Formula; Space group; Theory; Result
zinc-blende InN; -; r²SCAN; "unit cell volume 124.9 Å³; number of atoms in the cell 8"
Fe₂PtNi; Pmmm, orthorhombic; MACE-MPA-0 (machine-learned potential); "unit cell volume 51.48 Å³; number of formula units Z 1"
ordered Ni₂Ge₀.₅Si₀.₅; P6̄m2, hexagonal; r²SCAN; "unit cell volume 66.48 Å³; number of atoms in the cell 6"
ZrNb₇N₈; Pmmm, orthorhombic; PET-OMAD-S (machine-learned potential); "unit cell volume 170.1 Å³; number of formula units Z 1; volume per atom 10.63 Å³"